DFT results

Li₄MnSn₂Se₇ [Cc] / r2SCAN+rVV10 / E_hull: 0.0 meV per atom / atomization energy per atom: 3.51 eV/atom / mass density: 4.12 g/cc / heat of formation with spin-orbit effects included: -0.948 eV/atom [lab value: density = 4.132 g/cm³ (monoclinic, single crystal, 100 K, calculated from X-ray cell)]
Al(HPO4)(H2PO4)·4H2O [P21] / r2SCAN+rVV10 shifted to the HSE06 gap / photon energy hν at the 1 per micron onset of direct absorption: 8.58 eV / theoretical blueshift of the absorption onset from the bandgap: 0.91 eV / photon energy hν at the 10 per micron onset of direct absorption: 9.39 eV / linear absorption coefficient (direct transitions, 589 nm): 0.00 per μm / ideal PCE at 0.5 μm absorber thickness (direct transitions only): 0.0 %
Zr2Zn2InAl [P-6m2] / r2SCAN meta-GGA / In NQCC (absolute value): 164 MHz / highest pure quadrupole resonance frequency of indium: 27.4 MHz / electric field gradient (EFG) Vzz at aluminum nuclei: 1.86 ×10²¹ V/m² / ηQ(Al): 0.00 / Al NQCC (absolute value): 6.60 MHz / highest pure quadrupole resonance frequency of aluminum: 1.98 MHz
CuCr2Te4 [Fd-3m], spins parallel / GGA-PBEsol / average volume per atom: 23.8 Å^3/atom
Ba₄ZrO₆ [R3̄c] / r2SCAN meta-GGA / hole Fröhlich coupling constant: 3.93 / hole polaron binding energy: 227 meV / polaron effective mass mp* (holes): 3.9 m₀ / average LO phonon energy: 55 meV
hexagonal SrAg₅ (101̄0) grown on orthorhombic Fe₃Al₂Si₄ (021), coincidence cell 3 / r2SCAN+rVV10 / work per unit area to separate the interface into two free surfaces: 2.00 J/m^2 / shortest nearest-neighbour distance across the interface: 2.45 angstrom / work function of SrAg₅ minus that of Fe₃Al₂Si₄: -0.147 eV
Fr₅AuBr₄ [I4/mmm] / GGA-PBEsol / harmonic average of the effective mass of holes over crystal directions: 0.643 m₀ / GH: 5.19 GPa / Hill Young's modulus EH: 13.58 GPa / C11: 18.63 GPa / C12: 13.66 GPa
V (110) deposited on LiCl (110) / r2SCAN+rVV10 (remark: this method failed a lab check: a work of adhesion's change between two substrates) / reversible work per unit area to separate the interface into two free surfaces: 0.86 J/m^2 / interfacial work of adhesion (bounded above by 2γ of the metal): 0.86 J/m^2 / wetting angle: 135 degrees